Simulation summary

- non-crystalline SbTeSe (atomic ratio Sb:Te:Se = 16:44:40): r²SCAN+rVV10 (remark: a learned potential made the glass) density (d) 5.409 g/cm3, Young's modulus of elasticity 19.322 GPa, average atomic coordination 2.360, bond length averaged over all bonds 2.696 angstrom, energy of formation from the elements 0.005 eV per atom
- non-crystalline Si–P–O (24.4 at.% Si, 7.7 at.% P and 67.9 at.% O): r²SCAN+rVV10 (remark: a learned potential made the glass) mass per unit volume 2.35 g/cm3
- K₄Ba₁₀CuNb₁₅O₅₀ [P2/m, no. 10]: DFT (r2SCAN) theoretical density 5.37 g/cm3, energy relative to the most stable decomposition products 26 meV/atom, cohesive energy (E_coh) 6.33 eV per atom
- CdSbTe2Cl [C2/m]: hybrid DFT (HSE06) theoretical density 5.392 g/cm3, mean nearest-neighbor separation 2.808 angstrom, length of lattice vector a 14.64 angstrom, b 4.193 angstrom, lattice parameter c 10.56 angstrom, β (conventional cell) 94.65 degrees